DFT results

CaLaNi6Pd2B2 in P6/mmm by r2SCAN → energy above the ground-state hull 42 meV per atom, cohesive energy of the solid 4.98 eV/atom, D(EF) 0.34 per eV per atom, bare Sommerfeld coefficient 9.7 mJ/(mol K²), D_calc 7.87 g/cm³
FeCo2AlC in P4/mmm, -2% biaxial strain in the (100) plane by PBEsol+DMFT → electronic heat capacity coefficient 20.940 mJ/(mol K²)
NaTiVS4 in Cm by r2SCAN → constant-volume heat capacity at 50 K 33.6 J/(mol K), constant-volume heat capacity at 100 K 87.5 J/(mol K), constant-volume heat capacity at 200 K 140.7 J/(mol K), constant-volume heat capacity at 298 K 157.5 J/(mol K), constant-volume heat capacity at 600 K 170.1 J/(mol K), constant-volume heat capacity at 1000 K 172.9 J/(mol K)
La2InTe in Cmcm by r2SCAN+rVV10 → energy above the ground-state hull 9 meV per atom, cohesive energy of the solid 4.65 eV/atom, D(EF) 0.60 per eV per atom, bare Sommerfeld coefficient 5.68 mJ/(mol K²), D_calc 6.48 g/cm³, formation enthalpy with spin-orbit coupling -1.250 eV/atom
Co3AgCu3 in Imm2 by PBEsol+DMFT → electronic heat capacity coefficient 109.06 mJ/(mol K²)
Ag3Bi3MnSe8 in R-3m by r2SCAN+rVV10 → constant-volume heat capacity at 50 K 201 J/(mol K), constant-volume heat capacity at 100 K 308 J/(mol K), constant-volume heat capacity at 200 K 354 J/(mol K), constant-volume heat capacity at 298 K 364 J/(mol K), constant-volume heat capacity at 600 K 372 J/(mol K), constant-volume heat capacity at 1000 K 374 J/(mol K)
Ba2CoGa in R3m, in the unit cell of Ba2PtGa by PBEsol+DMFT → electronic heat capacity coefficient 10.328 mJ/(mol K²)
Ag2CdO4 in I41/amd by r2SCAN → constant-volume heat capacity at 50 K 35.0 J/(mol K), constant-volume heat capacity at 100 K 68.6 J/(mol K), constant-volume heat capacity at 200 K 114.8 J/(mol K), constant-volume heat capacity at 298 K 140.0 J/(mol K), constant-volume heat capacity at 600 K 164.5 J/(mol K), constant-volume heat capacity at 1000 K 170.8 J/(mol K)
La2MgNi3Sn4 in P-4m2 by r2SCAN → energy above the ground-state hull 38 meV per atom, cohesive energy of the solid 4.22 eV/atom, D(EF) 0.46 per eV per atom, bare Sommerfeld coefficient 11.0 mJ/(mol K²), D_calc 7.34 g/cm³, formation enthalpy with spin-orbit coupling -0.566 eV/atom
TiCl4 in P21/c by r2SCAN+rVV10 → S_vib(50 K) 40.0 J/(mol K), S_vib(100 K) 87.5 J/(mol K), S_vib(200 K) 151.0 J/(mol K), S_vib(298 K) 193.5 J/(mol K), S_vib(600 K) 275.5 J/(mol K), S_vib(1000 K) 338.0 J/(mol K)
1T-VTe2 by PBEsol+DMFT → electronic heat capacity coefficient 15.129 mJ/(mol K²)
Mn5ZnGa2 in I4/mmm by r2SCAN → cohesive energy of the solid 3.05 eV/atom, D(EF) 0.50 per eV per atom, bare Sommerfeld coefficient 9.36 mJ/(mol K²), D_calc 7.18 g/cm³